We ran r²SCAN+rVV10 on the AlF3(10−10) (rhombohedral trifluoride structure)/TiN(001) interface (remark: this method failed a lab check: a work of adhesion's change between two substrates) and found that its work of separation is 0.680 J m⁻², its interfacial work of adhesion (bounded above by 2γ of the metal) is 0.681 J m⁻² and its Young contact angle θY is 128 °.
We ran HSE06 on B on Si's site next to B on Si's site in diamond cubic Si [Fd-3m] and found that its association energy (B_Si⁻¹ + B_Si⁻¹ + 2 h⁺ → (B_Si–B_Si)⁰, energy released on pairing) is -0.51 eV and its association energy (B_Si⁻¹ + B_Si⁻¹ → (B_Si–B_Si)⁻², energy released on pairing) is -1.06 eV.
When MgPtF6 [R-3, #148] is calculated with r2SCAN, the first-neighbor distance r(Pt–F) is 1.94 angstrom and the first-neighbor distance r(Mg–F) is 1.99 angstrom.
When RuMo2Se4 [P-1, #2] is calculated with HSE06 + SOC, the intrinsic electrical conductivity in the most conductive direction divided by the relaxation time at 600 K is 0.0019 ×10¹⁸ per Ω m s, the intrinsic electrical conductivity in the most conductive direction divided by the relaxation time at 900 K is 0.051 ×10¹⁸ per Ω m s, the second-largest principal value of intrinsic σ/τ at 600 K is 0.00093 ×10¹⁸ per Ω m s, the second-largest principal value of intrinsic σ/τ at 900 K is 0.031 ×10¹⁸ per Ω m s, the σ3/τ (undoped, 600 K) is 0.00052 ×10¹⁸ per Ω m s and the σ3/τ (undoped, 900 K) is 0.017 ×10¹⁸ per Ω m s.